Calculated properties

## Cs₂CdTiSe₄ (space group Fddd, No. 70)
r²SCAN results
magnetic moment per formula unit: 0.00 μB

## Ag₅F₈ (space group C2/m, No. 12)
r²SCAN results
total spin moment: 1.00 μB per formula unit

## YSi (space group Pnma)
r²SCAN results
magnetic moment: 0.00 μB per formula unit

## Nd₆SbO₁₂ (space group R-3, No. 148)
r²SCAN results
remark: 4f moments left out
net moment: 1.00 μB/formula unit

## SrMn₂NAs (space group Cmcm, No. 63)
HSE06 results
remark: doubtful: it relaxed to a cell whose proportions differ from the given one's by over 8%
magnetic moment: 0.00 μB/formula unit

## NiCrVO₇ (space group P1, No. 1)
r²SCAN+U results
remark: the magnetic order is undecided
magnetic moment: 1.0 μB/formula unit

## NdScO3 (space group Pnma)
r²SCAN+U results
remark: 4f moments left out
magnetic moment: 0.00 μB/formula unit

## LiMnTe₂ (space group I-42d, No. 122)
PBE results
magnetic moment: 4.0 μB/formula unit

## NiPt₂Cu (space group I4/mmm, No. 139)
r²SCAN results
net moment: 1.63 μB per formula unit

## Rb₂SrB₃CN₂ (space group C2, No. 5)
r²SCAN+rVV10 results
remark: the magnetic order is undecided
net moment: 0.40 μB/formula unit

## Tl₂ReCl₆ (space group Fm-3m, No. 225)
BLYP results
remark: not the ground state
magnetic moment per formula unit: 3.00 μB

## HfMnO₄ (space group P2₁/c, No. 14)
optB88-vdW results
magnetic moment per formula unit: 0.00 μB

## MnCo₅Ga₆ (space group Immm, No. 71)
r²SCAN results
magnetic moment: 0.00 μB per formula unit

## CeCu₂Ge₂ (space group I4/mmm, No. 139)
PBE results
total magnetic moment: 0.00 μB/formula unit

## BaU4Pt5 (space group Cmcm)
r²SCAN results
remark: the magnetic order is undecided
magnetic moment per formula unit: 0.00 μB

## TaMo₇ (space group P4/mmm, No. 123)
r²SCAN results
net moment: 0.00 μB per formula unit

## CsCl-type CoSi (space group Pm-3m)
PBE results
net moment: 0.57 μB per formula unit

## Ni₄MnRe₂As₄TeO₂₆ (space group P-1, No. 2)
r²SCAN+U+rVV10 results
remark: the magnetic order is undecided
net magnetic moment: 1.00 μB per formula unit

## KSr₂ThRhZn₃ (space group P3m1, No. 156)
r²SCAN results
total magnetic moment: 0.00 μB per formula unit

## (NF₃)(CF₄) (space group R3m, No. 160)
r²SCAN+rVV10 results
total magnetic moment: 0.00 μB/formula unit

## MnBi2Te4 (space group R-3m)
r²SCAN+D3(BJ) results
remark: other calculations of this phase find no net moment
total spin moment: 5.00 μB/formula unit

## BaSrFeBiSe₆ (space group F-43m, No. 216)
r²SCAN results
remark: another spin order may be lower
total spin moment per formula unit: 4.17 μB

## TiCo2Mn (space group Fm-3m)
PBEsol results
net magnetic moment: 4.88 μB/formula unit

## UAu4Al (space group F-43m)
HISS results
remark: another spin order may be lower
total magnetic moment per formula unit: 3.07 μB